First-principles data

At the r²SCAN+rVV10 with HSE06 band edges level, a rhombohedral CuGaO2(01-12)/antiferroelectric PbZrO3(001) junction shows a valence offset (film less substrate) of 1.48 eV and a conduction offset (film less substrate) of 0.383 eV.
At the DFT (r2SCAN) level, Ca2PtGa3 (Cm, monoclinic) shows an elastic constant (C46) of 11.6 GPa.
According to r²SCAN+U, LiV6O13 (C2/m) has a wavelength (dip in reflectance) of 490 nm and a reflectance (dip in reflectance) of 16 %.
At the r²SCAN with spin–orbit coupling level, K3Na5Cl8 (R-3m, rhombohedral) shows a valence spin splitting of 0.00 meV, a valence spin splitting coefficient α of 0.00 eV Å, a conduction spin splitting of 0.00 meV and a conduction spin splitting coefficient α of 0.00 eV Å.
According to SCAN+rVV10, Li substituting for Al in theta-Al2Cu (I4/mcm) (6.25% Li) has a density of states within about 0.4 eV of the Fermi level of 0.333 states/eV per atom.
At the BEEF-vdW level, ZnI2 (P-3m1, trigonal) shows a lowest optical phonon at the zone centre (negative if imaginary) of 36.95 cm⁻¹.
At the DFT (r2SCAN) level, Ti3Rh2Zn3 (P-62m, hexagonal) shows an interband ε2 (3 eV) of 17 and an interband ε2 (5 eV) of 11.
According to r²SCAN+rVV10, CsNaOsCl6 (C2, monoclinic) has a nearest neighbours (Os–Cl) of 2.33 Å, a nearest neighbours (Na–Cl) of 2.73 Å and a nearest neighbours (Cs–Cl) of 3.40 Å.
At the DFT (r2SCAN) level, Ba6InGaO10 (I-42m, tetragonal) (+3% biaxial strain in the (001) plane) shows a strain normal to the (001) plane of -2.591 %.
According to DFT (r2SCAN), Ni2Rh2Zn3 (C2/m, monoclinic) has a volume of 12.6 Å³ per atom.
According to hybrid DFT (HSE06), LaTiF7 (P2_1/c, monoclinic) has an electronic permittivity of 2.32, a refractive index of 1.52, a birefringence of 0.012, a reflectance below the gap of 0.043 and an electronic polarisability of 10.2 Å³ per formula unit.
At the DFT (r2SCAN) level, MoCr2PtN (P4/mmm, tetragonal) shows a unscreened plasma energy of free electrons of 4.69 eV, a least unscreened plasma energy over polarisations of 4.54 eV, a lowest plasmon of 12.28 eV, a plasmonic quality −ε1/ε2 at 633 nm of 0.06, a sunlight absorbed by an opaque piece of 41 % and a daylight through a 10 nm film of 22 %.
At the r²SCAN+rVV10 level, C11H8FeN4O7 (P-1, triclinic) shows an energy above hull of 290 meV/atom, a cohesive energy of 5.16 eV/atom and a density of 1.74 g/cm³.
According to PBEsol, with the gap widened to HSE06's, CdZnSe2 (P3m1, trigonal) (carriers: electrons) has an electronic permittivity with the gap widened to HSE06's of 6.4 and a static permittivity with the gap widened to HSE06's of 9.8.
At the DFT (r2SCAN) level, Sr2AuBiO6 (C2/m, monoclinic) shows a volume of 15.1 Å³ per atom.
According to DFT (r2SCAN), YMg5Pt2 (Immm, orthorhombic) has a unscreened plasma energy of free electrons of 5.18 eV, a least unscreened plasma energy over polarisations of 4.83 eV, a lowest plasmon of 11.43 eV, a plasmonic quality −ε1/ε2 at 633 nm of 0.95, a sunlight absorbed by an opaque piece of 27 % and a daylight through a 10 nm film of 32 %.